First-principles data

orthorhombic GeH3Cl in Cmc21, orthorhombic ((001) plane strained biaxially by -2%) was studied in HSE06+D3, where its longest center-to-vertex distance in the H coordination polyhedron equals 1.515 angstrom and its ε_zz (z normal to the (001) plane) equals 1.400 %. triclinic C4H8N10O8 in P-1, triclinic ((001) plane strained biaxially by +1.5%) was studied in r2SCAN+D3(BJ), where its longest center-to-vertex distance in the H coordination polyhedron equals 1.036 angstrom and its ε_zz (z normal to the (001) plane) equals -1.610 %.